Simulation summary

## AlPd$_5$Te (P4/mmm, no. 123)
r2SCAN results
unit-cell volume: 117.0 Å³
number of formula units Z: 1

## cubic perovskite CsCdF3 (Pm-3m)
PBEsol+D3(BJ) results
unit cell volume: 86.56 Å³
number of formula units Z: 1

## MgHgSeTe (Pmm2, no. 25)
PBEsol results
unit cell volume: 122.4 Å³
number of formula units Z: 1

## ReK$_3$NCl$_5$ (P1, no. 1)
rev-vdW-DF2 results
volume of the conventional unit cell: 258.7 Å³
number of formula units Z: 1

## Sn$_{13}$Zr$_5$O$_{36}$ (P$\bar{1}$, no. 2)
r2SCAN results
unit cell volume (Z = 1): 653.4 Å³
volume per atom: 12.10 Å³

## Li12Ca4La (P-6m2)
r2SCAN results
unit cell volume: 470.4 Å³
number of formula units Z: 1

## AsNO (Cc, no. 9)
LDA results
volume of the conventional unit cell (12 atoms): 171.8 Å³

## Ru$_3$V (Pm$\bar{3}$m, no. 221)
PBEsol results
volume of the conventional unit cell: 53.05 Å³
number of atoms in the cell: 4
volume per atom: 13.26 Å³

## La4As2SbBi (P2/m)
r2SCAN results
conventional cell volume (8 atoms): 262.0 Å³
volume per atom: 32.76 Å³

## Ag$_2$PTeSe$_4$ (P1, no. 1)
r2SCAN+rVV10 results
unit-cell volume (8 atoms): 198.6 Å³
volume per atom: 24.83 Å³

## IrRu (P4/nmm, no. 129)
r2SCAN results
conventional cell volume (Z = 2): 55.44 Å³

## perovskite MnTbO$_3$
r2SCAN+rVV10 results
volume of the unit cell (20 atoms): 224.4 Å³

## B$_4$P$_2$AsSb (P$\bar{4}$m2, no. 115)
PET-OMAD-S (machine-learned potential) results
unit cell volume: 107.6 Å³
number of formula units Z: 1
volume per atom: 13.46 Å³

## Zr2RuSi (P63/mmc)
AM05 results
unit cell volume (8 atoms): 146.1 Å³

## RhLiCs$_2$Cl$_6$ (Fm$\bar{3}$m, no. 225)
r2SCAN+rVV10 results
cell volume V: 1000 Å³
number of atoms in the cell: 40
volume per atom: 25.00 Å³

## A15 PtTa$_3$
PET-MAD-S 1.6 (machine-learned potential) results
unit cell volume (Z = 2): 136.8 Å³

## Li2IrMoO6 (R-3)
PBE results
unit cell volume (hexagonal axes): 308.5 Å³
number of atoms in the cell: 30

## PbZrSr$_2$O$_6$ (P2$_1$/c, no. 14)
PBEsol results
unit cell volume (Z = 2): 282.1 Å³

## RhCa$_3$N$_3$ (P6$_3$/m, no. 176)
PBEsol results
unit-cell volume (14 atoms): 222.3 Å³

## TaMoCo2 (Pmmm)
SevenNet-0 (machine-learned potential) results
cell volume (4 atoms): 54.14 Å³

## SnBaS$_2$ (P2$_1$/c, no. 14)
PBE+D3 results
unit cell volume (16 atoms): 454.4 Å³

## CuK$_2$Rb$_3$P$_2$ (R$\bar{3}$m, no. 166)
PBEsol results
conventional cell volume (hexagonal axes): 719.7 Å³
number of atoms in the cell: 24
volume per atom: 29.99 Å³

## BeBaGe$_2$Te$_6$ (P1, no. 1)
r2SCAN+rVV10 results
unit cell volume (Z = 1): 320.5 Å³
volume per atom: 32.05 Å³

## LiCrVO4 (Imma)
r2SCAN+U results
unit cell volume: 281.4 Å³
number of formula units Z: 4

## Zn4SnSiO8 (I-4)
PBEsol results
unit cell volume: 346.4 Å³
number of formula units Z: 2

## AlPd$_2$Y (P6$_3$/mmc, no. 194)
r2SCAN-L results
volume of the conventional unit cell: 150.8 Å³
number of atoms in the cell: 8
volume per atom: 18.85 Å³

## In4AlP4Sb (R3m)
mBEEF results
remark: doubtful: the cell isn't fully relaxed
cell volume V (hexagonal axes, 30 atoms): 788.4 Å³
volume per atom: 26.28 Å³

## Cd4TeSe3 (P-43m)
PET-OMat-S+D3(BJ) (machine-learned potential) results
cell volume: 241.2 Å³
number of formula units Z: 1
volume per atom: 30.15 Å³

## SrPoF$_6$ (R$\bar{3}$, no. 148)
PBEsol results
unit cell volume (hexagonal axes, 24 atoms): 332.9 Å³

## Ti$_2$CN (P4/mmm, no. 123)
PBEsol results
unit-cell volume: 38.28 Å³
number of formula units Z: 1

## Mg2GaVO6 (R3)
TM results
unit-cell volume (hexagonal axes, Z = 3): 300.5 Å³

## K3Nb3O6(BO3)2 (P-62m)
r2SCAN results
unit cell volume (Z = 1): 263.0 Å³